At the HSE06+BSE level, KMgRhH6 in F-43m shows an energy of the first bright exciton of 3.663 eV and a BSE refractive index at 589 nm of 2.255.

At the HSE06+BSE level, FeOsC8O8 in C2/m shows an energy of the first bright exciton of 2.153 eV.

At the G0W0+BSE level, rhombohedral NaH3N3C3O3Cl in R3m (-2.25% isotropic strain within the (0001) plane) (remark: doubtful: the step to a band edge, which was taken from another method's bands, may not hold here) shows an energy of the first bright exciton of 7.400 eV.

At the HSE06+BSE level, trigonal K2AgIrH6 in P-3m1 shows an energy of the first bright exciton of 3.069 eV and a BSE refractive index at 589 nm of 2.113.